Calculated properties

formula	symmetry	system	measured	method	remark	result
Ba1 Co1 O2	P3$_1$21, #152	-	-	r2SCAN+U	-	density 5.63 g/cm³
Ni12 Ti3 Zn1	P4/mmm, #123	-	-	r²SCAN	-	magnetisation 0.073 T; spin polarisation at Fermi level -63 %
Ag4 Mg2 Y1 Zn1	R$\bar{3}$m, #166	-	-	r²SCAN	-	absorption of a small sphere in water (400 to 700 nm) 21 μm²/μm³; absorption of a small sphere in water (700 to 1350 nm) 3.1 μm²/μm³
Ca2 N2 Zn1	I4/mmm, #139	-	-	r²SCAN	-	lattice thermal conductivity along a at 300 K by the Boltzmann equation in r2SCAN 10.64 W/(m K); lattice thermal conductivity along b at 300 K by the Boltzmann equation in r2SCAN 10.64 W/(m K); lattice thermal conductivity along c at 300 K by the Boltzmann equation in r2SCAN 14.91 W/(m K); free path beyond which half of the heat is carried at 300 K by the Boltzmann equation in r2SCAN 28.7 nm; mean lattice thermal conductivity with one isotope of each element at 300 K by the Boltzmann equation in r2SCAN 12.92 W/(m K); share of the heat-carrying phonons' scattering that is by four-phonon collisions at 300 K by the Boltzmann equation in r2SCAN 6.1 %
hexagonal Fe$_3$Sn	-	nickel dissolved at low concentration	-	r²SCAN	it replaces Fe; with a chemical potential of 0.0 eV for the replaced atom	heat of solution from its element -0.17 eV
Ag1 Au1 Y1 Zn1	F$\bar{4}$3m, #216	-	-	r²SCAN	-	colour CIELAB (L*) 84; colour CIELAB (a*) -2; colour CIELAB (b*) 28; colour CIELAB (C*) 28
I6 In1 Na2 Pu1	R3, #146	-	-	r2SCAN+U	-	mean Bader basin volume (Na) 10.6 Å³; mean Bader basin volume (In) 33.0 Å³; mean Bader basin volume (Pu) 23.3 Å³; mean Bader basin volume (I) 56.1 Å³
Cl3 Cs1 K1 Na1	P2$_1$/m, #11	-	-	r2SCAN+rVV10	-	electron mass (at 7° from a) 0.46 m_e; electron mass (across that direction) 0.44 m_e
Ba2 In1 Mo1 O6	I4/mmm, #139	-	-	r2SCAN+U	-	field gradient Vzz (Ba) -3.89 ×10²¹ V/m²; field gradient's asymmetry (Ba) 0.00; quadrupole coupling size (Ba) 22.2 MHz; highest NQR line (Ba) 11.1 MHz; field gradient Vzz (In) 4.71 ×10²¹ V/m²; field gradient's asymmetry (In) 0.00
Ba2PtGa	R3m	-	-	r2SCAN+rVV10	-	magnetisation 0.060 T; spin polarisation at Fermi level -15 %
Ge2 Mg1 Rh2 Y1	P$\bar{3}$m1, #164	-	-	r²SCAN	-	shear modulus 57.6 GPa; Young's modulus 148 GPa; Poisson ratio 0.29; density 7.37 g/cm³; hydrostatic bulk modulus 114 GPa; universal anisotropy index 1.2
K1 O2 Rh1	P$\bar{3}$m1, #164	-	-	PBEsol	-	lowest optical phonon at the zone centre (negative if imaginary) 97.62 cm⁻¹; mean electronic relative permittivity 6.458; long-wavelength refractive index (mean over directions) 2.541
Cu2 S1	P$\bar{3}$1c, #163	-	Cu2 S1 (phase not stated): formation enthalpy -81.17 kJ/mol (298.15 K)	r²SCAN	-	formation energy -0.11 eV/atom
ZnIn3AsTe4	P1	(013) surface, ending in InTe2 over ZnIn2AsTe, from the bulk band edges	-	r2SCAN+rVV10	-	surface ionization energy 5.45 eV
Al1 Co1 Ir1 Zn1	F$\bar{4}$3m, #216	-	-	r²SCAN	-	formation energy -0.47 eV/atom
Bi1 La6 Se4	Cmcm, #63	-	-	r2SCAN+rVV10	-	field gradient Vzz (Bi) -23.8 ×10²¹ V/m²; field gradient's asymmetry (Bi) 0.52; quadrupole coupling size (Bi) 243 MHz; highest NQR line (Bi) 39.5 MHz
C$_{14}$H$_{26}$Cl$_8$Cu$_2$N$_4$O$_2$	P$\bar{1}$, #2	-	-	r2SCAN+rVV10	-	energy above hull 141 meV/atom; cohesive energy 4.19 eV/atom; density 1.89 g/cm³
Mg1 O6 Sr2 Te1	C2/m, #12	-	-	the RPA on formation and cohesion (on r2SCAN's orbitals)	-	formation energy by the RPA -2.61 eV per atom; cohesive energy by the RPA 4.75 eV per atom
Cl5 Na2 Te1	Cmcm, #63	-	-	r2SCAN+rVV10	-	daylight through a 10 nm film 98 %; width of hyperbolic range 2.43 eV; mean interband ε2 from 800 to 2500 nm 0.03
Ga2 Mg1 Sb4 Si1	I$\bar{4}$2m, #121	-	-	PET-OMat-S+D3(BJ) (machine-learned potential)	-	volume 29.3 Å³/atom
AuSeO3	P-1	at 300 K	-	r2SCAN+rVV10	-	median free path (heat carriers) 12 nm; median speed (heat carriers) 1.7 km/s; median lifetime (heat carriers) 7.8 ps
Co2NiGe	P4/mmm	-	-	r²SCAN	-	absorption of a small sphere in water (400 to 700 nm) 12 μm²/μm³; absorption of a small sphere in water (700 to 1350 nm) 3.1 μm²/μm³
As2 Bi1 La4 Te1	P2/m, #10	-	-	r²SCAN	-	density 6.653 g/cm³; mean distance to the nearest neighbour 3.142 Å; lattice constant a 7.774 Å; lattice constant b 4.493 Å; lattice constant c 7.885 Å; β of the conventional cell 109.2 °
Al2 Ga1 P3	Cc, #9	-	-	r²SCAN	-	electrons per atom (filled shells, Ga 4s) 1.0; band centre from the valence band top (filled shells, Ga 4s) -6.89 eV; electrons per atom (filled shells, Ga 4p) 1.9; electrons per atom (filled shells, Al 3p) 1.7; electrons per atom (filled shells, P 3p) 3.9; band centre from the valence band top (filled shells, P 3p) -2.61 eV